{"compound": "Sc6As2Se3S", "space_group": "C2/m", "method": "r2SCAN", "mean Bader basin volume (Sc) [Å³]": 11.2, "mean Bader basin volume (As) [Å³]": 29.3, "mean Bader basin volume (Se) [Å³]": 29.5, "mean Bader basin volume (S) [Å³]": 25.6}
{"compound": "Hf2Ti2In", "space_group": "Immm", "method": "HSE06", "volume [Å³ per atom]": 20.2}
{"compound": "InGaO2", "space_group": "R-3m", "system": "holes", "method": "r2SCAN + spin-orbit coupling", "remark": "The undoped crystal's own electrons and holes change the coefficient by 10 μV/K or more up to 10¹⁹ per cm³ at 300 K, up to 10²⁰ at 600 K and up to 10²⁰ at 900 K, and the second set's often at heavier doping and lower temperature too. Those values hang on the overlap, and on giving electrons and holes the same relaxation time. r2SCAN can close a real gap. HSE06 gives these bands a gap of 0.05 eV", "highest power factor over relaxation time (300 K) [×10¹⁰ W/(m K² s)]": 5.2, "highest power factor over relaxation time (600 K) [×10¹⁰ W/(m K² s)]": 10, "highest power factor over relaxation time (900 K) [×10¹⁰ W/(m K² s)]": 15}
{"compound": "LaIr2Al2 (100) surface", "space_group": "P4/nmm", "system": "10.7 Å thin film", "method": "r2SCAN+D3(BJ)", "calculated band gap [eV]": 0.00}